Mg2InN [P63/mmc], (10-11) surface, ending in half a plane of N over In by DFT-r2SCAN => surface energy σ 0.94 J m⁻²
(101) BiNd₂Te₄ surface [Imma, #74] by r2SCAN+rVV10 => surface energy σ 0.45 J m⁻²